* cubic SrTiO3 (Pm-3m): r2SCAN volume of the unit cell (Z = 1) 59.65 Å³
* SrFeRhAs2 (I-4m2): PBEsol volume of the unit cell (10 atoms) 184.8 Å³